Simulation summary

PBEsol+DMFT predicts that a (110) slab of HfIrCoIn in F-43m, cubic (9.0 Å thick film) has an electronic heat capacity coefficient γ of 8.040 mJ/(mol K²).